DFT results

Lu2Cu6ScIn3O12 in R-3, temperature: 300, grain: 50 by r2SCAN+U => mean lattice thermal conductivity with one isotope of each element at 300 K by the Boltzmann equation in r2SCAN+U 10.28 W/(m K), share of the heat-carrying phonons' scattering that is by four-phonon collisions at 300 K by the Boltzmann equation in r2SCAN+U 16.4 %, free path beyond which half of the heat is carried at 300 K by the Boltzmann equation in r2SCAN+U 80.3 nm, share of the lattice thermal conductivity in r2SCAN+U at 300 K that is left in grains of 50 nm 44 %